Computed values

At the r2SCAN0 level, Al2NP (space group R3m, No. 160) shows a unit cell volume (hexagonal axes, Z = 3) of 177.1 Å³ and a volume per atom of 14.76 Å³.
At the r²SCAN level, CeSn4As5 (space group R-3m, No. 166) shows a unit cell volume (hexagonal axes) of 1493 Å³ and a number of atoms in the cell of 60.
At the r²SCAN level, YSc2Ag (space group Pnma, No. 62) shows a unit cell volume (16 atoms) of 394.6 Å³.
At the PBEsol level, CdSbO3 (space group R3, No. 146) shows a unit cell volume (hexagonal axes) of 404.9 Å³, a number of formula units Z of 6 and a volume per atom of 13.50 Å³.
According to r²SCAN, HfV (space group R-3m, No. 166) has a unit cell volume (hexagonal axes) of 1291 Å³ and a number of formula units Z of 36.
According to r2SCAN+U, CoMnP4O12 (space group C2/c, No. 15) has a unit cell volume of 882.0 Å³ and a number of formula units Z of 4.
According to PBEsol, NaCl-type CuCl has a unit cell volume of 126.9 Å³ and a number of formula units Z of 4.
At the PBEsol level, TiSb3P (space group Pm, No. 6) shows a unit cell volume of 116.5 Å³ and a number of formula units Z of 1.